Simulation summary

compound & symmetry & system & functional & remark & result \\
\hline
Al(OH)3 & P212121 & - & r²SCAN & - & elastic constant (C11) 200 GPa; elastic constant (C12) 51.3 GPa; elastic constant (C13) 23.2 GPa; elastic constant (C22) 234 GPa; elastic constant (C23) 24.8 GPa; elastic constant (C33) 269 GPa \\
Ce$_3$Hf$_2$ZrP$_6$ & C2/m & - & r²SCAN & - & plasma frequency 3.49 eV; rms Fermi velocity 3.89 ×10⁵ m/s; resistivity times mean free path 19.7 ×10⁻¹⁶ Ω m²; lowest plasma frequency 2.99 eV; highest plasma frequency 3.77 eV; resistivity times mean free path along best axis 16.9 ×10⁻¹⁶ Ω m² \\
ordered Cd$_{0.5}$Zn$_{0.5}$Se & Pmn2$_1$ & holes & r²SCAN + spin-orbit coupling & - & Seebeck coefficient at 300 K (doping 1e+18 per cm³) 447 μV/K; Seebeck coefficient at 300 K (doping 1e+19 per cm³) 257 μV/K; Seebeck coefficient at 300 K (doping 1e+20 per cm³) 114 μV/K; Seebeck coefficient at 300 K (doping 1e+21 per cm³) 43 μV/K \\
Li2SnGeS4 & Cm & -1.5% biaxial strain in the (100) plane, other dimensions held & SCAN+rVV10 & doubtful & electron effective mass 0.48 electron masses \\
NbNi$_2$ & P6/mmm & at p = 12 GPa & GGA-PBEsol & - & volume 12.1 Å³ per atom \\
1T-VS$_2$ & - & - & rVV10 & - & lowest optical phonon at the zone centre (negative if imaginary) 174.8 cm⁻¹ \\
MgTa$_3$B$_8$ & P6/mmm & - & r²SCAN & - & resistivity times mean free path along worst axis 19.9 ×10⁻¹⁶ Ω m² \\
CoPt$_3$Al$_4$ & R3 & - & r²SCAN & - & volume 13.9 Å³ per atom \\
Ag$_3$PO$_4$ & P$\bar{3}$m1 & uniaxial strain ε = +1% along [11$\bar{2}$0] & GGA-PBEsol & - & energy relative to the unstrained cell 0.264 meV/atom; uniaxial stress, positive in tension 0.610 GPa \\
Ca$_{0.9}$Sr$_{0.1}$MoO$_4$ & I4$_1$/a & random alloy & HSE & - & gaps to the conduction edge at other points (near k = (0.35, 0.54, 0)) 5.26 eV \\
V$_3$SBr$_7$ & Cm & - & r²SCAN+U+rVV10 & - & electron mass within layers 7.7 m_e; electron density of states mass 6.4 m_e; effective density of conduction states at 300 K 4.1e+20 per cm³; distance to the next conduction band of its spin 0.03 eV; distance to the conduction bottom of the other spin 1.07 eV; hole mass 4.9 m_e \\
Ti$_2$MnPd$_9$ & P4/mmm & - & r²SCAN & - & formation energy -0.58 eV per atom \\